Compound	Symmetry	Functional	Remark	Result
non-crystalline Al2O3–SiO2–B2O3 (39.3 mol% Al2O3, 57.1 mol% SiO2, 3.6 mol% B2O3)	-	r²SCAN+rVV10	a learned potential made the glass	vibrational entropy S_vib at room temperature 1.65 k_B per atom; zero-point energy 98.8 meV/atom
Y6Ga2O	P21/c, No. 14	r²SCAN	-	energy above the convex hull 50 meV/atom; E_coh 4.72 eV atom⁻¹; density of states at the Fermi energy 0.41 per eV per atom; bare Sommerfeld coefficient 8.82 mJ/(mol K²); density 5.10 g/cm3